Q: What does r2SCAN + spin-orbit coupling give for n-type carriers in BaLaAuTeSe₂ (Cmcm)?
A: The Seebeck coefficient (1e+18 cm⁻³ doping, 300 K) is -524 μV K⁻¹, the Seebeck coefficient (1e+19 cm⁻³ doping, 300 K) is -328 μV K⁻¹, the Seebeck coefficient (1e+20 cm⁻³ doping, 300 K) is -149 μV K⁻¹ and the Seebeck coefficient (1e+21 cm⁻³ doping, 300 K) is -33 μV K⁻¹.

Q: What does r²SCAN give for Sc₅CuGa₄ (P4/mmm)?
A: The E_f is -0.57 eV/atom.

Task: estimate the r²SCAN result for a dilute Co impurity in Zr₃Al₃C₅ (P6₃/mmc) (remark: it replaces Al).
Answer: dissolution energy at saturation 1.93 eV, volume change -1.4 Å³ per solute atom and magnetic moment m of the solute 1.9 Bohr magnetons

Task: estimate the r²SCAN result for ScSbO₃ (R3m) (remark: signs depend on the cell's orientation).
Answer: purely electronic Pockels coefficient r33 -1.43 pm/V, purely electronic Pockels coefficient r22 -0.62 pm/V, purely electronic Pockels coefficient r51 -0.77 pm/V and purely electronic Pockels coefficient r13 -0.69 pm/V

Q: What does r2SCAN + spin-orbit coupling give for holes in Ti4SnO10 (P-1)?
A: The Seebeck coefficient (1e+18 cm⁻³ doping, 600 K) is 663 μV K⁻¹, the Seebeck coefficient (1e+19 cm⁻³ doping, 600 K) is 465 μV K⁻¹, the Seebeck coefficient (1e+20 cm⁻³ doping, 600 K) is 270 μV K⁻¹ and the Seebeck coefficient (1e+21 cm⁻³ doping, 600 K) is 104 μV K⁻¹.

Task: estimate the LDA result for PtCu₅Al₆ (Cmmm).
Answer: density of states within about 0.4 eV of the Fermi energy 0.234 states/eV per atom

Q: What does r²SCAN give for OsSi₂(110) surface (Cmce)?
A: The surface energy per unit area is 1.68 J/m2.

Task: estimate the r²SCAN result for La₆Ni₃Zn (P2₁/m).
Answer: Vzz(Zn) 2.23 ×10²¹ V/m², EFG asymmetry (Zn) 0.86, Zn quadrupolar coupling magnitude 6.57 MHz and highest nuclear quadrupole resonance frequency of zinc 1.78 MHz

Task: estimate the r²SCAN result for Ag2CdSnSe4 (I-42m) (+3% biaxial strain in the (110) plane).
Answer: lowest zone-centre optic mode frequency (negative when imaginary) 31.85 cm-1

Q: What does HSE06 give for molybdenum diffusing interstitially in β-Ga₂O₃ (charge state +4, unpaired electrons: 2) (remark: r2SCAN's barrier changed by +0.31 eV from the smaller supercell to the larger, so it may not be converged in the cell's size; In r2SCAN a form with the displaced host atom further from the guest, or the host further rearranged, lies up to 0.3 eV below the lowest compact form; r2SCAN's value in the smaller cell, where this and the later corrections are taken, differs from the larger cell's by 0.32 eV; this method missed its lab check)?
A: The migration barrier along [0 0 1] is 1.36 eV.

Task: estimate the PBEsol result for KScC₂O₆ (R3̄) (keeping the KTlC₂O₆ lattice) (remark: doubtful: two programs disagree under PBEsol).
Answer: mh* (harmonic average over directions) 3.215 m0

Q: What does r2SCAN + spin-orbit coupling give for SbTeI (C2/m) (remark: The undoped crystal's own electrons and holes change the coefficient by 10 μV/K or more up to 10¹⁹ per cm³ at 900 K, and the second set's often at heavier doping and lower temperature too. Those values hang on the gap, and on giving electrons and holes the same relaxation time. r2SCAN usually makes a gap too narrow. HSE06 gives these bands a gap of 1.04 eV)?
A: The Seebeck coefficient along the maximum-conductivity direction at zero doping and T = 600 K is -566 μV K⁻¹, the Seebeck coefficient along the maximum-conductivity direction at zero doping and T = 900 K is -363 μV K⁻¹, the undoped Seebeck coefficient along the second-best conducting direction at 600 K is -444 μV K⁻¹, the undoped Seebeck coefficient along the second-best conducting direction at 900 K is -316 μV K⁻¹, the 600 K undoped thermopower along the axis of third-highest σ is 122 μV K⁻¹ and the 900 K undoped thermopower along the axis of third-highest σ is 99 μV K⁻¹.

Task: estimate the r2SCAN + spin-orbit coupling result for LiP (P21/c) (remark: The undoped crystal's own electrons and holes change the coefficient by 10 μV/K or more up to 10¹⁸ per cm³ at 900 K, and the second set's often at heavier doping and lower temperature too. Those values hang on the gap, and on giving electrons and holes the same relaxation time. r2SCAN usually makes a gap too narrow. HSE06 gives these bands a gap of 1.49 eV).
Answer: undoped conductivity σ divided by scattering time τ at 600 K 0.00016 ×10¹⁸ per Ω m s and undoped conductivity σ divided by scattering time τ at 900 K 0.011 ×10¹⁸ per Ω m s

Task: estimate the r2SCAN shifted to the HSE06 gap + spin-orbit coupling result for RaPb₄S₅ (Immm).
Answer: calculated absorption edge offset above Eg 0.15 eV, energy at which direct absorption first reaches 10 per micrometre 1.79 eV, optical absorption coefficient for vertical transitions at a wavelength of 589 nm 19 per μm and limiting efficiency of a 0.5-micrometre-thick solar cell based on the direct absorption spectrum 27.8 %

Q: What does r2SCAN+rVV10 give for MgO(100) on a CdSnP₂(100) substrate?
A: The work per unit area to separate the interface into two free surfaces is 0.247 J/m2, the closest atomic contact across the interface is 2.89 Å and the interface dipole is -0.225 eV.

Task: estimate the HSE06 result for gadolinium on the thallium site (Gd_Tl) in TlTaS₃ (Pnma) (remark: further charges may be stable; 4f levels left out).
Answer: transition level ε(2+/+) measured from the VBM 1.07 eV, transition level ε(2+/+) measured down from the CBM 0.02 eV, transition level ε(+/0) measured from the VBM 1.09 eV and transition level ε(+/0) measured down from the CBM 0.00 eV

Task: estimate the GW (G₀W₀@r2SCAN) result for In3AlAs4 (P-43m).
Answer: calculated Eg (direct) 1.10 eV, Z(VBM) 0.76, quasiparticle weight at the conduction band minimum 0.78, calculated electronic band gap Eg with SOC included 1.00 eV and calculated direct band gap with SOC 1.00 eV

Task: estimate the r²SCAN result for Sr₃DyRhO₆ (R3̄c) (calculated at 300 K).
Answer: κL,a 4.2 W/m·K, b-axis lattice thermal conductivity 4.2 W/m·K and κL,c 7.5 W/m·K

Task: estimate the r2SCAN with HSE06 band edges result for a missing cesium atom (V_Cs) in Cs₂UO₂(P₂O₇) (Pmmn) (4f site at (0.57, 0.25, 0.49)) (remark: further charges may be stable).
Answer: zero-phonon line for electron capture in charge state 0 2.76 eV, dFC (electron capture, initial charge state 0) 1.25 eV, mean phonon energy ħω for electron capture at q = 0 88 meV, classical electron capture barrier ΔEb (initial charge 0) 0.45 eV, luminescence peak if a centre of charge 0 captures an electron radiatively 1.51 eV and free-to-bound emission linewidth at 300 K (electron capture in charge state 0) 0.81 eV

Q: What does r²SCAN give for KNa2ZnH5 (Immm) (-0.5% biaxial strain in the (001) plane)?
A: The static εr is 13.4.

Q: What does HSE06 give for PrRhGe₃ (I4mm)?
A: The thermopower of the undoped material at 300 K assuming DOS-proportional scattering is 3 μV K⁻¹, the thermopower of the undoped material at 600 K assuming DOS-proportional scattering is 1 μV K⁻¹ and the thermopower of the undoped material at 900 K assuming DOS-proportional scattering is 1 μV K⁻¹.

Q: What does PET-OMat-S (machine-learned potential) give for GaAl₃As₂Sb₂ (P3m1) ([0001]–[112̄0] shear strain: +3.38%)?
A: The lowest zone-centre optic mode frequency (negative when imaginary) is 40.82 cm-1.

Q: What does r2SCAN+rVV10 with HSE06 band edges give for a native fluorine interstitial (Fᵢ) in RhSF (P3m1)?
A: The transition level ε(+/-) measured from the VBM is 1.17 eV and the transition level ε(+/-) measured down from the CBM is 0.88 eV.

Q: What does r²SCAN give for DyIr₃B₂ (P6/mmm) (remark: 4f moments left out)?
A: The magnetic moment per atom is 0.00 μ_B/atom.